Sr3AsN (Pnma), (121) surface, ending in 4 Sr over Sr; r2SCAN+rVV10 (remark: The ionisation energy lies outside the usual range, so it may be wrong); γ<sub>surf</sub> 0.8 J/m²
monoclinic GeO<sub>5</sub>SnSr (C2/c), (110)-oriented surface, outermost layer O, subsurface Sr; DFT (r2SCAN); γ<sub>surf</sub> 1.2 J/m²
hexagonal In<sub>2</sub>Mg<sub>6</sub>Zn (P-62m), (10-10)-oriented surface, t<sub>film</sub> = 7.0 Å; mBEEF (remark: doubtful: it includes the strain energy of another functional's geometry); γ<sub>surf</sub> 0.7 J/m²
CuMg2AlSe4 (I-42m), (101) surface, ending in half a plane of Cu over Se; DFT (r2SCAN); γ<sub>surf</sub> 0.5 J/m²
monoclinic Ge<sub>2</sub>K<sub>2</sub>Se<sub>3</sub> (C2/m), (31-3)-oriented surface; r2SCAN+rVV10; γ<sub>surf</sub> 0.3 J/m²
tetragonal InS (I4/mmm), (101)-oriented surface; DFT (r2SCAN); γ<sub>surf</sub> 0.3 J/m²
hexagonal CuGeSr (P6<sub>3</sub>/mmc), (11-20)-oriented surface, t<sub>film</sub> = 4.1 Å; hybrid DFT (HSE06) (remark: doubtful: it includes the strain energy of another functional's geometry); γ<sub>surf</sub> 0.9 J/m²
CdGa2SnAs4 (I-42m), (001) surface, ending in half a plane of Ga over 2 As; r2SCAN+rVV10; γ<sub>surf</sub> 0.9 J/m²
tetragonal Ga<sub>2</sub>Mg<sub>2</sub>N<sub>4</sub>Sr (P4/m), (120)-oriented surface; DFT (r2SCAN); γ<sub>surf</sub> 1.2 J/m²
URuB4 (Cmmm), (010) surface plane, 4.7 Å film; PBEsol+SOC (remark: doubtful: it includes the strain energy of another functional's geometry); γ<sub>surf</sub> 3.2 J/m²
HgCdTe2 (Pnma), (410) surface; r2SCAN+rVV10; γ<sub>surf</sub> 0.3 J/m²
tetragonal CdRb<sub>2</sub>SnTe<sub>4</sub> (I-42m), (100)-oriented surface, t<sub>film</sub> = 8.8 Å; r2SCAN+SOC (remark: doubtful: it includes the strain energy of another functional's geometry); γ<sub>surf</sub> 0.2 J/m²
trigonal MgSc<sub>2</sub>Zn<sub>3</sub> (P-3m1), (10-13)-oriented surface; DFT (r2SCAN); γ<sub>surf</sub> 1.4 J/m²
orthorhombic Al<sub>9</sub>Ir<sub>3</sub>La<sub>2</sub> (Cmcm), (310)-oriented surface; DFT (r2SCAN); γ<sub>surf</sub> 1.5 J/m²
tetragonal Al<sub>3</sub>C<sub>4</sub>Y<sub>5</sub> (P4/mbm), (100)-oriented surface, outermost layer Y, subsurface Al; DFT (r2SCAN); γ<sub>surf</sub> 1.5 J/m²
hexagonal Au<sub>4</sub>Cs (P-6m2), (0001)-oriented surface; r2SCAN+rVV10; γ<sub>surf</sub> 0.3 J/m²
cubic BiKNaRbTe<sub>3</sub> (P2<sub>1</sub>3), (110)-oriented surface; r2SCAN+rVV10; γ<sub>surf</sub> 0.3 J/m²
perovskite H<sub>3</sub>KMg, (210)-oriented surface; DFT (r2SCAN); γ<sub>surf</sub> 0.6 J/m²
hexagonal KTaTe<sub>2</sub> (P6<sub>3</sub>/mmc), (20-21)-oriented surface; r2SCAN+rVV10; γ<sub>surf</sub> 0.5 J/m²
trigonal BeTe<sub>2</sub>Zn (P3m1), (11-20)-oriented surface, t<sub>film</sub> = 8.2 Å; PBEsol+D3(BJ) (remark: doubtful: it includes the strain energy of another functional's geometry); γ<sub>surf</sub> 0.6 J/m²
RbCaFe4As4 (P4/mmm), (001) surface, ending in half a plane of Rb over As; DFT (r2SCAN); γ<sub>surf</sub> 0.4 J/m²
orthorhombic Cs<sub>2</sub>Se<sub>2</sub>Te (Cmc2<sub>1</sub>), (112)-oriented surface; r2SCAN+rVV10; γ<sub>surf</sub> 0.3 J/m²
orthorhombic Mo<sub>2</sub>N<sub>4</sub>Sc (Pnnm), (210)-oriented surface; DFT (r2SCAN); γ<sub>surf</sub> 1.8 J/m²
Hf2Ta2Al3 (P6/mmm), (21-30) surface; DFT (r2SCAN); γ<sub>surf</sub> 2.3 J/m²
tetragonal GaNSm (P4/nmm), (001)-oriented surface; DFT (r2SCAN); γ<sub>surf</sub> 0.9 J/m²
monoclinic Co<sub>2</sub>NaS<sub>4</sub> (Pm), (11-2)-oriented surface, non-spin-polarized; DFT (r2SCAN); γ<sub>surf</sub> 0.4 J/m²
monoclinic MgO<sub>9</sub>Sr<sub>3</sub>Ta<sub>2</sub> (P2<sub>1</sub>/c), (201)-oriented surface; DFT (r2SCAN); γ<sub>surf</sub> 1.4 J/m²
TaWMo2C4 (P3m1), (11-20) surface, 7.3 Å film; r2SCAN+SOC (remark: doubtful: it includes the strain energy of another functional's geometry); γ<sub>surf</sub> 3.5 J/m²
rhombohedral O<sub>6</sub>Sc<sub>3</sub>Ti (R-3), (14-50)-oriented surface; DFT (r2SCAN) (remark: may be polar); γ<sub>surf</sub> 1.5 J/m²
monoclinic Mg<sub>2</sub>O<sub>5</sub>S (C2/m), (101)-oriented surface; DFT (r2SCAN); γ<sub>surf</sub> 0.7 J/m²
tetragonal As<sub>2</sub>Ba<sub>2</sub>Mn<sub>2</sub>Te<sub>5</sub>Zn<sub>4</sub> (I-4m2), (001)-oriented surface; r2SCAN+rVV10; γ<sub>surf</sub> 0.7 J/m²
trigonal CoFe<sub>4</sub>V (P3m1), (11-22)-oriented surface; DFT (r2SCAN); γ<sub>surf</sub> 2.8 J/m²